C21H14ClNO (P-1) by r2SCAN+rVV10 => field gradient Vzz (O) -14.2 ×10²¹ V/m², field gradient's asymmetry (O) 0.24, quadrupole coupling size (O) 8.81 MHz, highest NQR line (O) 2.61 MHz, field gradient Vzz (N) -8.04 ×10²¹ V/m², field gradient's asymmetry (N) 0.13
MgSeO3 (Pnma) by r²SCAN => field gradient Vzz (Mg) -0.93 ×10²¹ V/m², field gradient's asymmetry (Mg) 0.66, quadrupole coupling size (Mg) 4.47 MHz, highest NQR line (Mg) 1.25 MHz, field gradient Vzz (Se) -37.2 ×10²¹ V/m², field gradient's asymmetry (Se) 0.10
HfPdAu₄ (C2/m) by r²SCAN => field gradient Vzz (Hf) 11.4 ×10²¹ V/m², quadrupole coupling size (Hf) 933 MHz, highest NQR line (Hf) 200 MHz, field gradient Vzz (Pd) 15.2 ×10²¹ V/m², field gradient's asymmetry (Pd) 0.10
Pd₆CuSn₂ (P4₂/mnm) by r²SCAN => field gradient Vzz (Cu) 1.48 ×10²¹ V/m², field gradient's asymmetry (Cu) 0.49, quadrupole coupling size (Cu) 7.87 MHz, highest NQR line (Cu) 4.09 MHz, field gradient Vzz (Sn) -4.02 ×10²¹ V/m², field gradient's asymmetry (Sn) 0.07
Pb₂OF₂ (P4₂/nmc) by r²SCAN => field gradient Vzz (Pb) -49.4 ×10²¹ V/m², field gradient's asymmetry (Pb) 0.48, field gradient Vzz (O) 2.20 ×10²¹ V/m², field gradient's asymmetry (O) 0.52, quadrupole coupling size (O) 1.36 MHz, highest NQR line (O) 0.389 MHz
BaPdZnSb2 (P4/nmm) by r2SCAN+rVV10 => field gradient Vzz (Ba) 4.12 ×10²¹ V/m², field gradient's asymmetry (Ba) 0.00, quadrupole coupling size (Ba) 23.5 MHz, highest NQR line (Ba) 11.8 MHz, field gradient Vzz (Pd) -2.99 ×10²¹ V/m², field gradient's asymmetry (Pd) 0.00
NaLiUBr₆ (P3̄1c) by r2SCAN+U => field gradient Vzz (Na) -0.051 ×10²¹ V/m², field gradient's asymmetry (Na) 0.00, quadrupole coupling size (Na) 0.128 MHz, highest NQR line (Na) 0.064 MHz, field gradient Vzz (Li) -0.007 ×10²¹ V/m², field gradient's asymmetry (Li) 0.00
WMoBe4 (P-3m1) by r²SCAN => field gradient Vzz (W) -1.30 ×10²¹ V/m², field gradient's asymmetry (W) 0.00, field gradient Vzz (Mo) -1.77 ×10²¹ V/m², field gradient's asymmetry (Mo) 0.00, quadrupole coupling size (Mo) 0.943 MHz, highest NQR line (Mo) 0.283 MHz
Hf2Co3Si4 (Pbcn) by r²SCAN => field gradient Vzz (Hf) -16.8 ×10²¹ V/m², field gradient's asymmetry (Hf) 0.89, quadrupole coupling size (Hf) 1365 MHz, highest NQR line (Hf) 268 MHz
Zr₅Ga₂Si₂ (Cmce) by r²SCAN => field gradient Vzz (Ga) 7.30 ×10²¹ V/m², field gradient's asymmetry (Ga) 0.15, quadrupole coupling size (Ga) 30.2 MHz, highest NQR line (Ga) 15.1 MHz, field gradient Vzz (Si) 1.98 ×10²¹ V/m², field gradient's asymmetry (Si) 0.12
Ba₃S₄Br₂ (C2/c) by r2SCAN+rVV10 => field gradient Vzz (Br) -4.21 ×10²¹ V/m², field gradient's asymmetry (Br) 0.67, quadrupole coupling size (Br) 31.4 MHz, highest NQR line (Br) 16.8 MHz
Hf2TlC (P63/mmc) by r²SCAN => field gradient Vzz (C) 0.19 ×10²¹ V/m², field gradient's asymmetry (C) 0.00
Ba₆SnNb₄O₁₈ (R3̄m) by r²SCAN => field gradient Vzz (Sn) 0.84 ×10²¹ V/m², field gradient's asymmetry (Sn) 0.00
Cu₅InSi (P4/mmm) by r²SCAN => field gradient Vzz (In) -5.64 ×10²¹ V/m², field gradient's asymmetry (In) 0.00, quadrupole coupling size (In) 105 MHz, highest NQR line (In) 17.6 MHz, field gradient Vzz (Si) 3.21 ×10²¹ V/m², field gradient's asymmetry (Si) 0.00
LiHoO₂ (P2₁/c) by r²SCAN => field gradient Vzz (Li) 0.36 ×10²¹ V/m², field gradient's asymmetry (Li) 0.91, quadrupole coupling size (Li) 0.346 MHz, highest NQR line (Li) 0.195 MHz
BaPd4SbAs2 (P4/mmm) by r²SCAN => field gradient Vzz (Ba) -1.44 ×10²¹ V/m², field gradient's asymmetry (Ba) 0.00, quadrupole coupling size (Ba) 8.19 MHz, highest NQR line (Ba) 4.10 MHz, field gradient Vzz (Sb) 5.09 ×10²¹ V/m², field gradient's asymmetry (Sb) 0.00
Zr₆Zn₂₃Si (Fm3̄m) by r²SCAN => field gradient Vzz (Zr) 2.01 ×10²¹ V/m², field gradient's asymmetry (Zr) 0.00, quadrupole coupling size (Zr) 8.55 MHz, highest NQR line (Zr) 2.57 MHz, field gradient Vzz (Si) 0.00 ×10²¹ V/m²
SiAt₄O₁₂ (P1̄) by r²SCAN => field gradient Vzz (Si) -1.24 ×10²¹ V/m², field gradient's asymmetry (Si) 0.61
CsLiMnS₂ (I4̄m2) by r²SCAN => field gradient Vzz (S) 3.52 ×10²¹ V/m², field gradient's asymmetry (S) 0.55, quadrupole coupling size (S) 5.90 MHz, highest NQR line (S) 3.10 MHz
YZn₁₁Si (C2/m) by r²SCAN => field gradient Vzz (Y) 2.53 ×10²¹ V/m², field gradient's asymmetry (Y) 0.33, field gradient Vzz (Si) -1.09 ×10²¹ V/m², field gradient's asymmetry (Si) 0.72
Ti2WIn (P4/mmm) by r²SCAN => field gradient Vzz (In) -5.57 ×10²¹ V/m², field gradient's asymmetry (In) 0.00, quadrupole coupling size (In) 104 MHz, highest NQR line (In) 17.3 MHz
Ag₂ZnSeBr₂ (Cmc2₁) by r2SCAN+rVV10 => field gradient Vzz (Se) -16.6 ×10²¹ V/m², field gradient's asymmetry (Se) 0.18, field gradient Vzz (Br) 6.52 ×10²¹ V/m², field gradient's asymmetry (Br) 0.56, quadrupole coupling size (Br) 48.6 MHz, highest NQR line (Br) 25.6 MHz
Ba₂MgPt (R3m) by r2SCAN+rVV10 => field gradient Vzz (Mg) 2.40 ×10²¹ V/m², field gradient's asymmetry (Mg) 0.00, quadrupole coupling size (Mg) 11.6 MHz, highest NQR line (Mg) 3.47 MHz
BaFe₂(PO₄)₂ (P1) by r2SCAN+U => field gradient Vzz (Ba) 10.3 ×10²¹ V/m², field gradient's asymmetry (Ba) 0.05, quadrupole coupling size (Ba) 59.0 MHz, highest NQR line (Ba) 29.5 MHz